Computed values

wurtzite ZnO in P63mc, vacancy of O next to a vacancy of Zn | DFT-r2SCAN | relative energy of the most stable configuration found at 3.23 Å separation (q = 0, closest pair set to zero) 1.07 eV | relative energy of the most stable configuration found at 3.79 Å separation (q = 0, closest pair set to zero) 1.18 eV | relative energy of the most stable configuration found at 4.57 Å separation (q = 0, closest pair set to zero) 1.07 eV